First-principles data

HSE06 hybrid DFT gives Pd4PtRuSc8Zn2 (C2/m) a cell volume of 573.7 Å³ and a number of atoms in the cell of 32.
r2SCAN meta-GGA predicts that PtIn2 (Fm-3m) has a unit cell volume (12 atoms) of 262.3 Å³ and a volume per atom of 21.86 Å³.